formula	symmetry	method	estimated Ce³⁺ 5d→4f emission energy [eV]
YOCl	R-3m	an estimate of Ce³⁺'s light (r2SCAN+U ΔSCF and a learned potential's force constants, scaled to measurement)	2.88